DFT results

SrCuTeF (P4/nmm), iodine substituting for tellurium (ITe)
functional: r²SCAN with HSE06 band edges
E(+1/−1) - E_VBM: 1.85 eV
E_CBM - E(+1/−1): 0.69 eV

Al₂TiCl₈ (C2/c)
functional: r²SCAN+U+rVV10
splitting between the top valence band and the next same-spin band: 0.01 eV